[PBEsol+DMFT] L12 NiPt₃ (Pm3̄m, cubic): electronic heat capacity coefficient γ = 27.380 mJ/(mol K²)
[PBEsol+DMFT] NiRu₇ (Fm3̄m, cubic): electronic heat capacity coefficient γ = 21.032 mJ/(mol K²)